CaBr2·2H2O in C2/m was studied in HSE06, where its calculated direct band gap equals 5.94 eV and its calculated SOC-corrected band gap equals 5.86 eV.